First-principles data

[DFT-r2SCAN] Pt2Al (space group P-62m): magnetization M = 0.00 μ_B/atom
[phonons alone in r2SCAN, at 300 K] LuPd2Si2 (space group I4/mmm): r2SCAN electron mean free path at 300 K = 7.8 nm
[DFT-r2SCAN] ZnIr2Se4 (space group C2/m): density ρ = 9.25 g cm⁻³, E_hull (compound itself excluded from the hull) = 144 meV/atom, cohesive energy per atom = 4.05 eV atom⁻¹
[DFT-PBE] half-Heusler HfPtSn: calculated min. direct gap = 1.86 eV
[DFT-PBEsol] antifluorite sodium telluride, -3% uniaxial strain parallel to [001]: bulk modulus = 21 GPa
[DFT-r2SCAN] Eu2O2Te (space group I4/mmm): magnetization M = 2.44 μ_B/atom
[DFT (LDA)] AlBNSb (space group R3m): formation energy from the elements = -0.33 eV atom⁻¹
[DFT-PBE] LiCoP (space group P4/nmm): site magnetic moment (max.) = 0.29 μB, Js = 0.09 T, abs((N_↑ − N_↓)/(N_↑ + N_↓)) at EF = 49 %, energy gain of the FM state over the most stable alternative spin configuration = 2 meV per magnetic atom
[r2SCAN+rVV10] Li2CaHg (space group Fm-3m): total solar absorptance of a smooth, flat surface = 40 %, −ε1/ε2 at 555 nm = 0.69, reflectance at 555 nm = 55 %, T_vis (daylight, 10 nm thick film) = 47 %, polarised reflectance contrast ΔR at 555 nm = 0 points, intermediate principal plasma energy normalized to the largest = 1
[DFT-r2SCAN] Gd4C2OSe (space group R-3m): formation energy from the elements = -1.52 eV atom⁻¹
[r2SCAN+rVV10] CuMg2I2Br3 (space group P21/m): formation energy from the elements = -1.22 eV atom⁻¹
[DFT-r2SCAN] AcPO4 (space group I41/a): magnetization M = 0.00 μ_B/atom
[r2SCAN+rVV10] BaMgSnS4 (space group Ama2): magnetization M = 0.00 μ_B/atom
[DFT-r2SCAN] Li3LaMoN4 (space group I222): volume = 12.1 Å³/atom
[PET-OMAD-S (machine-learned potential)] Mg2HgSeTe2 (space group I-4m2) (remark: without LO-TO splitting): highest optical phonon frequency at Γ = 271 cm^-1
[DFT-r2SCAN] Ca3Au3InAs2 (space group P-62m): magnetization M = 0.00 μ_B/atom